formula  space group  theory  result
LiBaF3  Pm-3m  a symmetry test for piezoelectricity  absolute value of the piezoelectric charge constant d33 along the c axis 0.0 pC/N; maximum electromechanical coupling coefficient k_t² 0.0 %; largest d33 over all crystal orientations 0.0 pC/N; highest longitudinal piezoelectric stress constant 0.00 C m⁻²; maximum effective transverse piezoelectric coefficient e31,f 0.00 C m⁻²; largest g33 over all crystal orientations 0 mV m/N
KZn4Sb3O12  R3  r2SCAN, for one domain at 0 K  absolute value of the piezoelectric charge constant d33 along the c axis 0.7 pC/N